Calculated properties

At the r²SCAN level, TlSi$_3$BO$_8$ (P$\bar{1}$) shows an effective electron mass at 5° to the a direction of 0.83 m₀, an effective mass of electrons at an angle of 14° to the crystallographic b axis of 5.9 m₀ and an effective electron mass at 6° to the ab-plane normal of 20 m₀.
At the r2SCAN+rVV10 level, C$_{24}$H$_{30}$N$_2$O$_6$ (P1) shows an electron effective mass m$_e$* along the a direction of 2.7 m₀.
According to r2SCAN+rVV10, YScBrCl$_2$ (C2/m) has a b-axis electron effective mass of 1.2 m₀, an electron m* at 5° relative to the c axis of 2.3 m₀ and an effective electron mass at 5° to the a* axis of 5.1 m₀.
According to r²SCAN, K$_3$PdH$_3$ (P4$_2$/mnm) has a m$_e$* in the ab plane of 1.5 m₀ and an electron mass parallel to the c-axis of 0.34 m₀.
At the r²SCAN level, 57R-SiC (R3m) shows a m$_e$* in the ab plane of 0.34 m₀. When SiC (4H, P63mc) is measured, the electron mass is 0.42 m_e (in the basal plane, 298 K).
According to r2SCAN+rVV10, Tl2Zr(BO3)2 (R-3m) has a m$_e$* in the ab plane of 1.4 m₀ and an electron mass parallel to the c-axis of 0.79 m₀.
According to r2SCAN+rVV10, K$_3$Pu$_3$GeS$_8$ (R$\bar{3}$m) has a m$_e$* in the ab plane of 10 m₀.
According to r2SCAN+rVV10, TlPdH$_2$F$_8$ (P$\bar{1}$) has an effective electron mass at 7° to the a direction of 0.76 m₀, an electron effective mass at 20° from [1$\bar{1}$0] of 1.0 m₀ and an effective electron mass at 15° to the ab-plane normal of 1.8 m₀.